Calculated properties

* Cd$_2$Pb$_4$S$_3$Se$_3$ [C2, monoclinic]: r2SCAN mean distance from S to its 6 nearest neighbours 2.933 Å, mean distance from Se to its 6 nearest neighbours 2.994 Å